First-principles data

crystal; symmetry; case; functional; mean nearest-neighbour (NN) distance of nitrogen for a coordination number of 6 [Å]; mean nearest-neighbour (NN) distance of carbon for a coordination number of 6 [Å]
C3 Hf4 N3 Y2; No. 10; 1/1 superlattice; r2SCAN; 2.352; 2.351